compound  space group  theory  unit cell volume (12 atoms) [Å³]
CaMn2  P6_3/mmc, no. 194  DFT-r2SCAN  260.2